DFT results

DFT-PBEsol run on LiLuNiSi (F-43m), on the lattice of LiScNiSi finished: bulk modulus = 154 GPa
AM05 run on Ca2CN2H2 (#164) finished: bulk modulus = 57 GPa
DFT-HSE06 run on La2SeSCl2 (#31) finished: bulk modulus = 64 GPa
DFT-r2SCAN run on TaRu2In (#225) finished: bulk modulus = 243 GPa
DFT-PBEsol run on Zr3Ge3N8 (#166) finished: bulk modulus = 206 GPa
MACE-MPA-0 (machine-learned potential) run on V10AgAu (#12) finished: bulk modulus = 154 GPa
DFT-PBEsol run on YSc3S4 (#221) finished: bulk modulus = 108 GPa
r2SCAN+rVV10 run on NbSiTe (#129) finished: bulk modulus = 60 GPa